Simulation summary

Ca2VO4 (Pbam), (010) surface, 9.2 Å film
functional: r²SCAN+D3(BJ)-ATM
surface ionization energy: 2.99 eV